Simulation summary

Calculations on tetragonal ScNbGa [P4/nmm] with DFT (PBE) yield a net moment per formula unit of 0.00 μB.

With DFT (r2SCAN), we obtain for triclinic Re2SeS3 [P-1] a magnetic moment of 0.00 μB per formula unit.

Calculations on orthorhombic FeRhAu [Cmcm] with DFT (r2SCAN) yield a magnetic moment of 4.15 μB/formula unit.

Calculations on tetragonal Cs2VF2I4 [I4/mmm] with DFT (PBEsol) (remark: another spin order may be lower) yield a total magnetic moment of 1.00 μB/formula unit.

With DFT (r2SCAN), we obtain for Sc2InN [Cmcm] a total magnetic moment per formula unit of 0.54 μB.

With r2SCAN+U, we obtain for monoclinic Li2NiFeO4 [C2/c] a total magnetic moment of 0.00 μB per formula unit.

With N12, we obtain for tetragonal TiCoIrAl [P4222] (remark: another spin order may be lower) a total spin moment per formula unit of 0.97 μB.

Calculations on orthorhombic MgZn3O4 [Cmcm] with DFT (r2SCAN) yield a magnetic moment of 0.00 μB/formula unit.

Calculations on cubic CeMnNi4 [F-43m] with DFT (r2SCAN) yield a total magnetic moment of 5.02 μB per formula unit.

Calculations on monoclinic Ru4TeSe7 [Pm] with r2SCAN+rVV10 yield a total magnetic moment per formula unit of 0.00 μB.

With DFT (r2SCAN), we obtain for GdTaRu2 [Fm-3m] a magnetic moment of 6.99 μB/formula unit.

With PBEsol+SOC, we obtain for tetragonal MnPd2Ni [P4/mmm] (remark: not the ground state) a magnetic moment of 5.00 μB/formula unit.

Calculations on rhombohedral Y2Ni15Ag2 [R-3m] with DFT (r2SCAN) yield a total spin moment per formula unit of 6.89 μB.

Calculations on trigonal HgSb4Te7 [P-3m1] with r2SCAN+D4 yield a total magnetic moment of 0.00 μB/formula unit.

With DFT (r2SCAN), we obtain for monoclinic neodymium pyrosilicate [C2/m] (remark: 4f moments left out) a magnetic moment of 0.00 μB/formula unit.

With DFT (r2SCAN), we obtain for TiVB3 [Cmcm] a magnetic moment per formula unit of 0.00 μB.

Calculations on orthorhombic CaBe2N2 [Fddd] with DFT (PBE) yield a magnetic moment of 0.00 μB/formula unit.

Calculations on NaPdP2 [C2/c] with DFT (r2SCAN) yield a total spin moment of 0.00 μB/formula unit.

Calculations on monoclinic CaBe5P4 [P2/m] with DFT (r2SCAN) yield a magnetic moment per formula unit of 0.00 μB.

Calculations on Hg3Ni3B4O12 [R3] with DFT (r2SCAN) (remark: another spin order may be lower) yield a net moment of 2.00 μB/formula unit.

With r2SCAN+U, we obtain for trigonal iron dioxide [P-31m] a net moment per formula unit of 0.67 μB.

With PBE0, we obtain for PbFCl-type strontium chloride fluoride a net moment of 0.00 μB/formula unit.

With DFT (r2SCAN), we obtain for Hf3ZrN2 [C2/m] a magnetic moment of 0.00 μB per formula unit.

With DFT (r2SCAN), we obtain for Sb2P3N7 [C2/c] a total spin moment of 0.00 μB/formula unit.

Calculations on Pd2Pt7 [P-31m] with DFT (r2SCAN) yield a magnetic moment of 1.31 μB/formula unit.

Calculations on La2NiTiO6 [P21/c] with DFT (r2SCAN) yield a total spin moment of 0.00 μB/formula unit.

Calculations on Y3Co2Ge2 [Pbcm] with DFT (PBE) yield a magnetic moment of 0.00 μB per formula unit.

With DFT (r2SCAN), we obtain for Mn2Rh2SbPb3 [Pm] a total spin moment of 0.00 μB/formula unit.

With DFT (r2SCAN), we obtain for triclinic Lu8InAl7O24 [P-1] a net magnetic moment of 0.00 μB/formula unit.

Calculations on orthorhombic Nb2V4InSn [Amm2] with DFT (r2SCAN) yield a total magnetic moment of 0.00 μB/formula unit.

With HISS, we obtain for Mn2YBiO6 [R3] a magnetic moment of 8.0 μB/formula unit.

Calculations on TaON [Pbca] with DFT (r2SCAN) yield a net magnetic moment of 0.00 μB per formula unit.